Simulation summary

At the r2SCAN+U level, MoMgKF6 (space group Imma, No. 74) shows an electron DOS effective mass of 0.64 m₀, a Nc at 300 K of 1.3e+19 cm⁻³, an energy distance to the next-lowest conduction band with the same spin orientation of 0.39 eV, a spin splitting between the conduction band edges of 0.07 eV, a valence-band hole effective mass of 4.0 m₀ and a mh* (DOS) of 4.7 m₀. According to r²SCAN, Al3Fe2V (0001) (space group P-3m1, No. 164) has a work function Φ of 4.38 eV. According to r2SCAN's bands fitted to HSE06's (with spin-orbit coupling), Cu5Ag3O4 (space group C2/m, No. 12) (temperature: 600, bands: hse06, carriers: electrons, doping: 19) has an Eg of the adopted band structure in HSE06 with spin-orbit interaction of 1.67 eV. According to r2SCANh, FeCuO3 (space group R-3, No. 148) has a calculated electronic band gap of 1.47 eV. According to r2SCAN+rVV10 shifted to the HSE06 gap, AsCl3 (space group P212121) has a na(589 nm) of 1.84, a refractive index along the b axis at 589 nm of 1.99 and a refractive index n in the crystallographic c direction at λ = 589 nm of 1.99. At the r2SCAN+rVV10 level, LaNiZnAl (space group R3m) shows an in-plane ρ0 × λ (⊥ c) of 13.09 10⁻¹⁶ Ω m² and a product of resistivity and electron mean free path along the c direction of 18.27 10⁻¹⁶ Ω m². At the PET-OMat-S (machine-learned potential) level, BaSrZn6In (space group P-3m1) (P-3m1 order with 100% unlike pairs) shows a Hill shear modulus of 9.60 GPa, a modulus of elasticity (Hill average) of 26.50 GPa, a maximum phonon frequency at Γ (simulation cell) of 149.7 cm^-1, a ΔE relative to the P3m1 configuration of -1.062 meV/atom, a polycrystalline Poisson's ratio ν (Hill average) of 0.380 and a polycrystalline P-wave velocity of 2.905 km/s. According to r2SCAN+rVV10, α-B6O(01-12) covered by cubic FeNi3(110) (remark: this method failed a lab check: work of separation) has a work of separation of 3.37 J m-2. According to r²SCAN, La3YMg (space group C2/m) has a magnetic moment of 0.04 Bohr magnetons per atom. At the r2SCAN+SOC level, mobile electrons in MgS (space group R3m, No. 160) shows a S (300 K, doping 1e+18 cm⁻³) of -330 uV/K, a S (300 K, doping 1e+19 cm⁻³) of -149 uV/K and a S (300 K, doping 1e+20 cm⁻³) of -40 uV/K. According to HSE06+SOC, marcasite-type OsAs2 has an intrinsic σ/τ at 600 K of 0.00010 ×10¹⁸ per Ω m s and an intrinsic σ/τ at 900 K of 0.0098 ×10¹⁸ per Ω m s. At the r²SCAN level, RhPbNa2F8 (space group P2/m, No. 10) shows a conduction-band effective mass of 28.00 m₀.